DFT results

LaV3SiBi (space group P-6m2) was studied in r²SCAN, where its largest atomic moment equals 1.91 μB, its magnetisation equals 0.11 T, its size of the spin polarisation at Fermi level equals 4 % and its lead of parallel spins over the best other order equals -122 meV per magnetic atom.
AuSbF2 (space group C2) was studied in r²SCAN+rVV10, where its energy of formation equals -1.6 eV/atom.
Within r²SCAN, orthorhombic AgCuBa2 (space group Amm2) is found to have a mean Bader basin volume (Ba) of 34.5 Å³, a mean Bader basin volume (Cu) of 32.8 Å³ and a mean Bader basin volume (Ag) of 36.9 Å³.
Within r²SCAN+rVV10, triclinic SnCaSrGeSe4 (space group P-1) is found to have a mean electron mass of 0.43 m_e.
orthorhombic Sn5Y (space group Pmmn) was studied in r²SCAN, where its energy of formation equals -0.2 eV/atom.
Within PBEsol + SOC, hexagonal Sn3Pt2 (space group P63/mmc) is found to have an electron phonon coupling lambda of 0.40, a three lowest branches share of lambda of 34 %, a superconducting temperature of 0.15 K, a superconducting temperature anisotropic of 0.18 K, a superconducting temperature by McMillan's formula of 0.18 K and a superconducting temperature by Allen and Dynes formula of 0.18 K.
Within r²SCAN with HSE06 band edges, K vacancy in K3Zn2F7 (space group I4/mmm) (site 4e at 0 0 0.18) (remark: further charges may be stable) is found to have a zero phonon line (electron capture at charge 0) of 5.12 eV, a relaxation energy (electron capture at charge 0) of 1.48 eV, a mean phonon energy (electron capture at charge 0) of 61 meV, a lower bound on the Huang Rhys factor (electron capture at charge 0) of 24.2, a classical barrier to nonradiative capture (electron capture at charge 0) of 2.24 eV and an emission peak if radiative (electron capture at charge 0) of 3.64 eV.
Within r²SCAN+U and HSE06, triclinic FeP2TeO8 (space group P-1) is found to have a highest polar longitudinal frequency of 1275 cm-1.
Within r²SCAN, monoclinic BiInO4 (space group P2/c) is found to have an energy of formation of -1.3 eV/atom.
Within MACE-MPA-0+D3(BJ) (machine-learned potential), monoclinic TiZr2S3H3I3 (space group Cm) is found to have a lowest optical phonon at the zone centre (negative if imaginary) of 98.06 cm⁻¹.
Within optB86b-vdW, a neutral vacancy on the tin sublattice in tetragonal Sn2InY2 (space group P4/mbm) (30-atom supercell, elemental reference states) (remark: doubtful: it includes the strain energy of another functional's geometry) is found to have a defect formation energy of 1.3 eV.
Within r²SCAN, Ca2Mg2Au4AlGa (space group C222) (-3% biaxial strain in the (010) plane) is found to have a lowest optical phonon at the zone centre (negative if imaginary) of 37.45 cm⁻¹.
Ta6VW5 (space group Immm) was studied in r²SCAN, where its resistivity times mean free path along worst axis equals 10.6 ×10⁻¹⁶ Ω m².
Interstitial H in RbZn4(BO3)3 (space group P2/c) was studied in derived from the study of a defect (r²SCAN, against HSE06's band edges), and from the study of self-trapping (r²SCAN, with the carrier's self-interaction removed), where its cost of replacing a hole by a proton equals -1.07 eV.
Within r²SCAN with HSE06 band edges, chlorine replacing oxygen in orthorhombic Ti3GeO8 (space group C222) (8l Wyckoff site, x = 0.25, y = 0.46, z = 0.75) (remark: further charges may be stable) is found to have a transition level above valence band (+1/0) of 3.67 eV and a transition level below conduction band (+1/0) of 0.29 eV.
Within r²SCAN shifted to the HSE06 gap, tetragonal AcCmV2O8 (space group I-4m2) is found to have a refractive index at long wavelengths of 2.00, an electronic permittivity of 4.01, a refractive index at 589 nm of 2.05, a birefringence at long wavelengths of 0.148, a birefringence at 589 nm of 0.160 and a Abbe number of 30.
cubic Nb4ZrHf (space group F-43m) was studied in r²SCAN, where its shear modulus equals 26.7 GPa, its Young's modulus equals 75.4 GPa, its Poisson ratio equals 0.41, its density equals 8.89 g/cm³, its hydrostatic bulk modulus equals 146 GPa and its universal anisotropy index equals 0.00.
Within r²SCAN, hexagonal MgLa4Si3O13 (space group P63) is found to have a distance to the next valence band of 0.02 eV.
tetragonal Ca4AsSbO (space group I4mm) (biaxially strained by +0.8% in the (100) plane) was studied in HSE, where its lowest optical phonon at the zone centre (negative if imaginary) equals 88.35 cm⁻¹.
Al2O3–SiO2–Ta2O5 glass (41.9 mol% Al2O3, 38.7 mol% SiO2, 19.4 mol% Ta2O5) was studied in a learned potential, where its density equals 3.972 g/cm³, its number density equals 72.795 atoms/nm³ and its mean coordination of the cations equals 4.503.
Zr2Cr2CN3 (space group Imm2) (on the lattice of Zr2Mo2CN3) was studied in GGA-PBEsol, where its density of states within about 0.2 eV of the Fermi level equals 0.505 states/eV per atom, its spin polarisation near the Fermi level equals -25.22 % and its largest spin moment on one atom equals 0.604 μB.
Within r²SCAN, the (001) surface of Pt2Si (space group I4/mmm) (ending in half a plane of Si over 2 Pt) is found to have a tensile surface stress averaged over directions of 0.3 N/m.
Within r²SCAN, orthorhombic Cs3B3O4(OH)4·2H2O (space group Cmc21) is found to have a hole mass (along c) of 3.0 m_e, a hole mass (along a) of 14 m_e and a hole mass (along b) of 20 m_e.
Within r²SCAN, a dilute Ta solute in AlB2-type NbB2 (space group P6/mmm) is found to have a heat of solution of Ta of -1.20 eV, a heat of solution of Ta at saturation of 0.19 eV and a change of volume by one atom of Ta of -0.4 Å³.
Arsenic replacing nitrogen in N57.14Si42.86 glass (averaged over sites) was studied in HSE (remark: this method missed its lab check in oxides; a learned potential made the glass; only 2 of 6 sites gave a value), where its vertical level above valence band (charge -1 to 0) equals 1.85 eV and its vertical level below conduction band (charge -1 to 0) equals 2.35 eV.
Within HSE, orthorhombic Cs2P3 (space group Fddd) is found to have a calculated band gap of 1.7 eV.
monoclinic CaHOAt (space group C2/m) was studied in GGA-PBEsol, where its energy of formation equals -1.9 eV/atom.
stibnite-type Bi2S3 was studied in r²SCAN+rVV10, where its highest mode slope equals 1.9 cm-1/GPa, its highest mode Gruneisen parameter equals 0.21, its least Gruneisen parameter of modes from 50 cm-1 equals -0.35 and its bulk modulus equals 34 GPa. In the lab, it shows a bulk modulus of 36.6 GPa.
Within GGA-PBEsol, monoclinic In3GaP3Sb (space group Cm) (remark: without LO-TO splitting) is found to have a top optical phonon of 307 cm-1.
CuFeCr4S8 (space group F-43m) was studied in r²SCAN, where its mean Bader charge (Cu) equals 0.61 e, its mean Bader charge (Fe) equals 1.22 e, its mean Bader charge (Cr) equals 1.40 e and its mean Bader charge (S) equals -0.93 e.
YTaGe (space group P4/nmm) was studied in BEEF-vdW, where its volume equals 21 Å³/atom.
Within r²SCAN, a tetragonal Nb5Si3(110) slab (space group I4/mcm) (terminated by Nb2Si2 over 2 Nb) is found to have a work function of 4.3 eV.